First-principles data

NdZr3Ta2 in #123 by DFT-r2SCAN → conventional cell volume (6 atoms) 140.2 Å³